{"compound": "Ca2AlNbO6", "space_group": "P4/mmm", "method": "DFT-PBEsol", "volume of the unit cell (10 atoms) [Å³]": 114.9}
{"compound": "ordered RhIn0.75Ga0.25", "space_group": "P4/mmm", "method": "r2SCAN+rVV10", "volume of the unit cell [Å³]": 124.3, "number of atoms in the cell": 8}
{"compound": "Mg3La", "space_group": "P63/mmc", "method": "PET-OMat-S (machine-learned potential)", "volume of the unit cell [Å³]": 219.2, "number of formula units Z": 2}
{"compound": "TaNb3P4", "space_group": "C2", "method": "DFT-PBEsol", "volume of the unit cell (16 atoms) [Å³]": 248.5}
{"compound": "PbSc2O4", "space_group": "Pnma", "method": "DFT (r2SCAN)", "volume of the unit cell [Å³]": 358.1, "number of atoms in the cell": 28}
{"compound": "VSiO(PO4)2", "space_group": "P4/ncc", "method": "r2SCAN+U", "volume of the unit cell (52 atoms) [Å³]": 622.4}
{"compound": "NH4I", "space_group": "Imm2", "method": "PET-MAD-S 1.6 (machine-learned potential)", "volume of the unit cell (Z = 2) [Å³]": 197.5}
{"compound": "CuBe3GaO5", "space_group": "R3m", "method": "HSEsol", "volume of the unit cell (hexagonal axes) [Å³]": 245.7, "number of atoms in the cell": 30}
{"compound": "CsBe2I5", "space_group": "C2", "method": "SCAN", "volume of the unit cell [Å³]": 614.9, "number of formula units Z": 2}
{"compound": "In3Ga2AlN6", "space_group": "Cm", "method": "GFN1-xTB (tight binding)", "volume of the unit cell (24 atoms) [Å³]": 356.3, "volume per atom [Å³]": 14.85}
{"compound": "LuAg2", "space_group": "I4/mmm", "method": "PET-OMAD-S (machine-learned potential)", "volume of the unit cell [Å³]": 118.3, "number of atoms in the cell": 6}
{"compound": "Y2Ga2AlInN6", "space_group": "P1", "method": "PET-OMAD-S (machine-learned potential)", "volume of the unit cell [Å³]": 163.7, "number of formula units Z": 1}
{"compound": "RbBaF3", "space_group": "R-3", "method": "DFT (r2SCAN)", "volume of the unit cell (hexagonal axes, Z = 6) [Å³]": 715.8}
{"compound": "In2SbBi", "space_group": "P-4m2", "method": "DFT-PBEsol", "volume of the unit cell (Z = 1) [Å³]": 145.0}
{"compound": "manganous bromide", "space_group": "P-3m1", "method": "DFT (r2SCAN)", "volume of the unit cell [Å³]": 84.54, "number of formula units Z": 1}
{"compound": "Lu3TlC", "space_group": "Pm-3m", "method": "DFT (r2SCAN)", "volume of the unit cell [Å³]": 107.2, "number of formula units Z": 1}